First-principles data

With r2SCAN+U, we obtain for cubic K2InPuO6 [Fm-3m] a volume per atom of 14 Å3/atom.
With r²SCAN, we obtain for cubic HfNi2Zn [Fm-3m] a reflectance dip wavelength of 440 nm and a R at the reflectance dip of 32 %.
With r2SCAN shifted to the HSE06 gap, we obtain for Rb2Li2SrF7 [C2/m] a n_∞ of 2.33, a high-frequency dielectric constant ε_∞ of 5.41, a double refraction at long wavelengths of 1.712, a refractive-index anisotropy at 589 nm of 1.026, a photon energy hν at the 1 per micron onset of direct absorption of 0.99 eV and a calculated onset energy in excess of the band gap E_g of 0.06 eV.
Calculations on YRh2Sn [I4/mmm] with HSE yield a volume per atom of 18 Å3/atom.
Calculations on trigonal Sr3ZnAs2O9(10-10) [P-3m1] with r²SCAN (remark: perhaps lowered by a distortion) yield a surface formation energy of 0.6 J/m².
Calculations on δ-AuSn [P63/mmc] with HSE yield a calculated band gap of 0.0 eV. In experiments on AuSn (P63/mmc), the band gap is 0 eV (B8_1, a metal, no gap).
Calculations on Ca5Al6O14 [Cmc21] with r²SCAN yield a total (electronic + ionic) dielectric constant of 10.
With r²SCAN, we obtain for monoclinic Ba2LaBiO6 [C2/m] a bulk modulus K of 115 GPa.